r²SCAN run on La3Pd6Zn2 in Im-3m finished: electrons outside the atoms per formula unit = 0.02
r²SCAN run on Ba5Ge2As in I4/mcm, no. 140 finished: electrons outside the atoms per formula unit = 0.17